DFT-r2SCAN run on Rh0.508Co0.492 [Fm-3m], random substitutional alloy finished: formation energy = 0.04 eV atom⁻¹
DFT-r2SCAN run on Y3MgC4 [Immm] finished: formation energy = -0.34 eV atom⁻¹
DFT-r2SCAN run on MgCa6Sr2 [P-6m2] finished: formation energy = 0.06 eV atom⁻¹
DFT (LDA) run on ZnGePAs [I212121] (remark: doubtful: it includes the strain energy of another functional's geometry) finished: formation energy = -0.16 eV atom⁻¹
r²SCAN+rVV10 run on TaSnTe2 [P-6m2] finished: formation energy = -0.22 eV atom⁻¹
optB88-vdW run on Ga2Ru3Nb3 [R3m] (remark: doubtful: it includes the strain energy of another functional's geometry) finished: formation energy = -0.27 eV atom⁻¹
r²SCAN+rVV10 run on MoSnN2 [Ima2] finished: formation energy = -0.35 eV atom⁻¹
DFT-r2SCAN run on LaBa [P4/nmm] finished: formation energy = 0.09 eV atom⁻¹
r²SCAN+U run on CaCu3P4O14 [P21/c] finished: formation energy = -2.19 eV atom⁻¹
DFT-r2SCAN run on V3Ti [Cmmm] finished: formation energy = 0.06 eV atom⁻¹
DFT-r2SCAN run on YZn3Al [I4mm] finished: formation energy = -0.39 eV atom⁻¹
r²SCAN+U run on V2MnBaO8 [C2/m] finished: formation energy = -2.50 eV atom⁻¹
TM run on ZrSc2SrO6 [P4/mmm] finished: formation energy = -2.99 eV atom⁻¹
r²SCAN+rVV10 run on HfFeRbTe3 [P-1] finished: formation energy = -0.83 eV atom⁻¹
MS1 run on NbNO5 [P4/nmm] finished: formation energy = -1.09 eV atom⁻¹
DFT-r2SCAN run on SnGa3Pd2Sc6 [I4mm] finished: formation energy = -0.73 eV atom⁻¹
DFT-PBEsol run on ordered Cs2.5K0.5Sb0.5As0.5 [P3m1], 2/2 SL finished: formation energy = -0.34 eV atom⁻¹
MACE-MPA-0 (machine-learned potential) run on Rh3MgB [Amm2] finished: formation energy = -0.39 eV atom⁻¹
mBEEF run on PdLiNaF6 [P312] finished: formation energy = -2.34 eV atom⁻¹
DFT-r2SCAN run on FeBe4Ge [F-43m] finished: formation energy = 0.01 eV atom⁻¹
DFT-r2SCAN run on α-GaF3 finished: formation energy = -2.90 eV atom⁻¹; vs lab value: formation enthalpy = -1163 kJ/mol, or -3.0134 eV/atom (298 K)
r²SCAN+D3(BJ) run on ordered Hf0.75Zr0.25Se2 [R-3m] finished: formation energy = -1.56 eV atom⁻¹
DFT-r2SCAN run on PbCa3F2 [Cmcm] finished: formation energy = -2.48 eV atom⁻¹
DFT-r2SCAN run on Cu6YSi2 [P4/mmm] finished: formation energy = -0.31 eV atom⁻¹